First-principles data

r2SCAN+rVV10 gives C8H7IO (space group Cc) a shortest C–H distance of 1.08 angstrom, a shortest C–O distance of 1.23 angstrom, a C–C nearest-neighbor distance of 1.39 angstrom and a shortest C–I distance of 2.09 angstrom. r2SCAN+rVV10 gives monoclinic Sn2La6GeTe3 (space group C2/m, No. 12) a shortest La–Ge distance of 3.10 angstrom, a shortest La–Sn distance of 3.20 angstrom and a shortest La–Te distance of 3.28 angstrom. DFT (r2SCAN) predicts that tetragonal Ni3MgCa2As4 (space group P-4m2, No. 115) has a shortest Ni–As distance of 2.37 angstrom, a shortest Mg–As distance of 2.57 angstrom and a shortest Ca–As distance of 3.14 angstrom. DFT (r2SCAN) gives cubic RuTcTaSi (space group F-43m, No. 216) a shortest Ta–Ru distance of 2.64 angstrom and a shortest Tc–Si distance of 2.64 angstrom. DFT (r2SCAN) predicts that tetragonal IrNiMn2 (space group I-4m2, No. 119) has a shortest Mn–Ir distance of 2.61 angstrom and a shortest Mn–Ni distance of 2.61 angstrom. r2SCAN+rVV10 gives tetragonal MgNaKTe2 (space group I-4m2, No. 119) a shortest Mg–Te distance of 2.91 angstrom, a shortest Na–Te distance of 2.91 angstrom and a shortest K–Te distance of 3.90 angstrom. DFT (r2SCAN) gives orthorhombic Ta2FeCaN4 (space group Cmcm, No. 63) a shortest Fe–N distance of 1.89 angstrom, a shortest Ta–N distance of 2.04 angstrom and a shortest Ca–N distance of 2.34 angstrom. DFT (r2SCAN) gives trigonal RuKIO6 (space group P312, No. 149) a shortest I–O distance of 1.92 angstrom, a shortest Ru–O distance of 1.98 angstrom and a shortest K–O distance of 2.75 angstrom. DFT (r2SCAN) predicts that tetragonal Fe3Tm2Si5 (space group P4/mnc, No. 128) has a shortest Fe–Si distance of 2.29 angstrom and a shortest Tm–Si distance of 2.72 angstrom. DFT (r2SCAN) gives orthorhombic Au5K5Rb2O2 (space group Immm, No. 71) a shortest Au–O distance of 2.01 angstrom, a shortest K–O distance of 2.53 angstrom, a shortest Rb–O distance of 2.79 angstrom and a shortest K–Au distance of 3.29 angstrom. DFT (r2SCAN) gives orthorhombic Cu2PtFe (space group Pmm2, No. 25) a shortest Fe–Cu distance of 2.53 angstrom, a Cu–Cu nearest-neighbor distance of 2.55 angstrom and a shortest Fe–Pt distance of 2.61 angstrom. DFT (r2SCAN) gives orthorhombic AlPd6Sc5 (space group Immm, No. 71) a shortest Pd–Al distance of 2.75 angstrom and a shortest Sc–Pd distance of 2.77 angstrom. DFT (r2SCAN) predicts that monoclinic CaP2O6 (space group C2/c, No. 15) has a shortest P–O distance of 1.48 angstrom and a shortest Ca–O distance of 2.24 angstrom. DFT (r2SCAN) gives NaGdCu6O8 (space group Pm-3) a shortest Cu–O distance of 1.96 angstrom, a shortest Gd–O distance of 2.37 angstrom and a shortest Na–O distance of 2.43 angstrom. r2SCAN+rVV10 predicts that C18H18N2O (space group P-1) has a shortest C–H distance of 1.08 angstrom, a shortest C–N distance of 1.32 angstrom, a shortest C–O distance of 1.35 angstrom and a C–C nearest-neighbor distance of 1.37 angstrom. DFT (r2SCAN) predicts that tetragonal Ca4Ba5 (space group I4/mmm, No. 139) has a Ca–Ca nearest-neighbor distance of 3.92 angstrom and a Ba–Ba nearest-neighbor distance of 4.10 angstrom. DFT (r2SCAN) gives monoclinic Pd2Ni2Ti2ZrAs4 (space group Pm, No. 6) a shortest Ni–As distance of 2.33 angstrom, a shortest Pd–As distance of 2.49 angstrom, a shortest Ti–As distance of 2.49 angstrom and a shortest Zr–As distance of 2.71 angstrom. r2SCAN+rVV10 gives tetragonal BiCa2Cs2As (space group P4mm, No. 99) a shortest Ca–As distance of 2.99 angstrom, a shortest Ca–Bi distance of 3.19 angstrom, a shortest Cs–Bi distance of 3.80 angstrom and a shortest Cs–As distance of 3.85 angstrom. DFT (r2SCAN) predicts that hexagonal RhNd2Si3 (space group P6/mmm, No. 191) has a shortest Rh–Si distance of 2.36 angstrom and a shortest Nd–Si distance of 3.18 angstrom. DFT (r2SCAN) gives NbRh3Ga2 (space group P4/mmm) a shortest Rh–Ga distance of 2.56 angstrom and a shortest Nb–Rh distance of 2.81 angstrom. DFT (r2SCAN) gives tetragonal SnTa8 (space group I4/mmm, No. 139) a Ta–Ta nearest-neighbor distance of 2.79 angstrom and a shortest Ta–Sn distance of 2.93 angstrom. DFT (r2SCAN) gives tetragonal Cr2DyGe2 (space group I4/mmm, No. 139) a Ge–Ge nearest-neighbor distance of 2.47 angstrom, a shortest Cr–Ge distance of 2.53 angstrom and a shortest Dy–Ge distance of 3.11 angstrom. DFT (r2SCAN) gives monoclinic PdBa2Ge2 (space group C2/m, No. 12) a Ge–Ge nearest-neighbor distance of 2.42 angstrom, a shortest Pd–Ge distance of 2.63 angstrom and a shortest Ba–Ge distance of 3.28 angstrom. DFT (r2SCAN) gives orthorhombic InAgLa (space group Imm2, No. 44) a shortest Ag–In distance of 2.84 angstrom, a shortest La–In distance of 3.34 angstrom and a shortest La–Ag distance of 3.36 angstrom. DFT (r2SCAN) gives monoclinic Am2Ca3Sb3O14 (space group C2/m, No. 12) a shortest Sb–O distance of 1.95 angstrom, a shortest Am–O distance of 2.23 angstrom and a shortest Ca–O distance of 2.25 angstrom. DFT (r2SCAN) gives Sc4Rh2Cu3 (space group C2/m) a Cu–Cu nearest-neighbor distance of 2.53 angstrom, a shortest Sc–Cu distance of 2.68 angstrom and a shortest Sc–Rh distance of 2.68 angstrom. r2SCAN+U gives cubic U3Ba4LiO12 (space group Im-3m, No. 229) a shortest U–O distance of 2.04 angstrom, a shortest Li–O distance of 2.32 angstrom and a shortest Ba–O distance of 3.08 angstrom. r2SCAN+U predicts that Ba2Ni3F10 (space group C2/m) has a shortest Ni–F distance of 1.96 angstrom and a shortest Ba–F distance of 2.61 angstrom. DFT (r2SCAN) gives hexagonal In3AuAgPtY3 (space group P-6, No. 174) a shortest Ag–In distance of 2.81 angstrom, a shortest Au–In distance of 2.90 angstrom, a shortest Pt–In distance of 2.91 angstrom and a shortest Y–Pt distance of 2.98 angstrom. r2SCAN+rVV10 gives monoclinic PSe3Cl (space group P2_1, No. 4) a shortest P–Cl distance of 2.06 angstrom and a shortest P–Se distance of 2.07 angstrom. DFT (r2SCAN) gives Sr2MgPd4Sn3 (space group P-4m2) a shortest Pd–Sn distance of 2.65 angstrom, a shortest Mg–Pd distance of 2.70 angstrom and a shortest Sr–Pd distance of 3.49 angstrom. DFT (r2SCAN) predicts that tetragonal TiAcNaO4 (space group P4/nmm, No. 129) has a shortest Ti–O distance of 1.73 angstrom, a shortest Na–O distance of 2.28 angstrom and a shortest Ac–O distance of 2.55 angstrom.